Calculated properties

## Cu2PdCo4Ni in P4/mmm, tetragonal
r2SCAN results
cell volume: 92.65 Å³
number of formula units Z: 1

## CaLaIn4 in F-43m, cubic
PBEsol results
cell volume (24 atoms): 629.8 Å³

## CaSc4Ga5 in P4/mmm, tetragonal
r²SCAN+D3(BJ)-ATM+SOC results
cell volume: 193.2 Å³
number of formula units Z: 1

## AgPbSn in Fmmm, orthorhombic
r2SCAN results
cell volume: 600.1 Å³
number of atoms in the cell: 24

## Zr6NiGe2 in P-62m, hexagonal
PBEsol results
cell volume: 171.8 Å³
number of formula units Z: 1

## Ti3Co2Al2 in C2/m
MACE-MPA-0 (machine-learned potential) results
cell volume (14 atoms): 199.9 Å³

## CrAu14Ge in Amm2, orthorhombic
r2SCAN results
cell volume: 558.4 Å³
number of formula units Z: 2

## BeGeW2Te6 in P-1
r²SCAN+rVV10 results
cell volume (Z = 6): 1637 Å³

## TaW4Cr4 in I4/mmm, tetragonal
PET-MAD-S 1.6 (machine-learned potential) results
cell volume: 256.2 Å³
number of formula units Z: 2

## Ti3V2N5 in R-3m
r2SCAN results
cell volume (hexagonal axes, 30 atoms): 275.0 Å³

## Fe5Co3Pd2 in P4/mmm, tetragonal
r2SCAN results
cell volume (10 atoms): 123.9 Å³
volume per atom: 12.39 Å³

## Dy3Ru4Si12 in Cmce, orthorhombic
r2SCAN results
cell volume (Z = 4): 1210 Å³

## HfSnPtSe6 in P3m1, trigonal
rev-vdW-DF2 results
cell volume (Z = 1): 216.9 Å³
volume per atom: 24.10 Å³

## Ca3Pd12Ag in Pmmm, orthorhombic
r2SCAN results
cell volume: 266.4 Å³
number of formula units Z: 1

## Y3ScC2Se2 in P3m1
r2SCAN results
cell volume: 154.7 Å³
number of formula units Z: 1

## Na7Sr8Mg9 in P-3m1, trigonal
r2SCAN results
cell volume (24 atoms): 857.3 Å³

## MgZnSeS in R3m, rhombohedral
r2SCAN results
cell volume (hexagonal axes): 272.5 Å³
number of formula units Z: 3

## PtCuGa in P63/mmc, hexagonal
PBEsol results
cell volume: 80.92 Å³
number of formula units Z: 2

## Li4SrP2 in R-3m
PET-OMat-S (machine-learned potential) results
cell volume (hexagonal axes, 21 atoms): 374.5 Å³

## P2WO6 in C2/m, monoclinic
r2SCAN results
cell volume: 526.7 Å³
number of atoms in the cell: 36

## ordered Cd0.2Zn0.8O in I4/mmm, tetragonal
PBEsol results
remark: doubtful: it relaxed to a cell whose proportions differ from the given one's by over 8%
cell volume: 210.9 Å³
number of atoms in the cell: 20

## NaCuFe2Te3S in Cm, monoclinic
r2SCAN results
cell volume (Z = 2): 445.0 Å³
volume per atom: 27.81 Å³

## MgTaRuAu in F-43m, cubic
rSCAN results
cell volume (16 atoms): 262.2 Å³
volume per atom: 16.39 Å³

## HgMoN2 in P63mc, hexagonal
PET-OMat-S (machine-learned potential) results
cell volume: 103.1 Å³
number of atoms in the cell: 8
volume per atom: 12.89 Å³